First-principles data

formula	space group	method	result
LiCuS	F-43m, no. 216	DFT-r2SCAN	cell volume 169.2 Å³; number of atoms in the cell 12; volume per atom 14.10 Å³
VCu2	Cmcm	HSEsol	cell volume V 142.6 Å³; number of formula units Z 4
chalcopyrite BeGeAs2	-	r2SCANh	volume of the conventional unit cell (Z = 4) 314.2 Å³; volume per atom 19.64 Å³
KIF6 (potassium hexafluoroiodate)	R-3, no. 148	r2SCAN+rVV10	cell volume (hexagonal axes, Z = 3) 356.6 Å³
CoAg	P2/m, no. 10	MACE-MPA-0 (machine-learned potential)	unit cell volume (8 atoms) 116.7 Å³
Fe4Co3Ni	Cmmm, no. 65	EAM (force field)	unit-cell volume 182.6 Å³; number of formula units Z 2
HfGeO4 (hafnium germanate)	P-4m2, no. 115	DFT-PBEsol	volume of the unit cell (Z = 1) 62.63 Å³
SrGa2AsPO7	R3, no. 146	DFT-r2SCAN	unit-cell volume (hexagonal axes) 574.9 Å³; number of formula units Z 3; volume per atom 15.97 Å³
AlTiNbO6	P4_2nm, no. 102	MACE-MPA-0 (machine-learned potential)	conventional cell volume 191.9 Å³; number of formula units Z 2
Ba3Pd2Zn	Pnma	DFT-r2SCAN	unit cell volume (24 atoms) 784.6 Å³
BiSO	I4/mmm, no. 139	SevenNet-0 (machine-learned potential)	unit cell volume (Z = 4) 231.4 Å³; volume per atom 19.28 Å³
CaBi2S4	R-3m, no. 166	rVV10	volume of the unit cell (hexagonal axes) 545.1 Å³; number of formula units Z 3; volume per atom 25.96 Å³
NbNi2Ag3Al2	P3m1	DFT-r2SCAN	cell volume V 123.2 Å³; number of atoms in the cell 8; volume per atom 15.40 Å³
UCo3	R-3m, no. 166	DFT-r2SCAN	cell volume (hexagonal axes) 462.0 Å³; number of atoms in the cell 36
Mg6IrRh2	P-3m1, no. 164	PET-OMAD-S (machine-learned potential)	conventional cell volume (9 atoms) 148.1 Å³; volume per atom 16.45 Å³
Sr4SbBiO	I4mm, no. 107	mBEEF	unit cell volume 446.5 Å³; number of atoms in the cell 14
HfZr2N	R-3m, no. 166	DFT-r2SCAN	volume of the conventional unit cell (hexagonal axes) 214.4 Å³; number of atoms in the cell 12
Cs2CuHCl6	I4/mmm, no. 139	r2SCANh	cell volume (20 atoms) 549.6 Å³
NbC (niobium carbide)	Amm2, no. 38	DFT-HSE06	unit cell volume 45.60 Å³; number of atoms in the cell 4
GeSi8C3	P3m1, no. 156	DFT-PBEsol	volume of the conventional unit cell (Z = 1) 177.6 Å³
FeCoB8	P2/m, no. 10	DFT-r2SCAN	volume of the unit cell (10 atoms) 71.60 Å³
β-silicon nitride	P6_3/m, no. 176	DFT-PBE	cell volume V (Z = 2) 148.9 Å³
cubic antiperovskite Ba3NSb	Pm-3m	DFT-PBEsol	unit cell volume 161.8 Å³; number of formula units Z 1
LaScTiBiO6	Pm, no. 6	DFT-PBEsol	volume of the unit cell 140.7 Å³; number of atoms in the cell 10; volume per atom 14.07 Å³
Tl2Sn2TaO5	P21/c	DFT-r2SCAN	unit-cell volume 1554 Å³; number of formula units Z 8; volume per atom 19.43 Å³
Ti4S5Te3	P3m1	r2SCAN+D3(BJ)	unit cell volume 267.4 Å³; number of atoms in the cell 12
FePd (iron palladium)	R-3m, no. 166	DFT-PBEsol	unit cell volume (hexagonal axes) 79.96 Å³; number of formula units Z 3
CsCl-type GdAl	Pm-3m	DFT-r2SCAN	unit-cell volume (Z = 1) 48.00 Å³; volume per atom 24.00 Å³
ZnSc2Se4	Pnma, no. 62	r2SCANh	volume of the conventional unit cell 664.7 Å³; number of formula units Z 4
Ca4Ag7Co15Mn6O42	P3, no. 143	r2SCAN+U+rVV10	cell volume V 785.9 Å³; number of atoms in the cell 74
Au3In	Pm-3m, no. 221	DFT-HSE06	unit cell volume 73.68 Å³; number of atoms in the cell 4; volume per atom 18.42 Å³
SnCdS2	P-3m1, no. 164	DFT-PBEsol	unit cell volume 88.60 Å³; number of atoms in the cell 4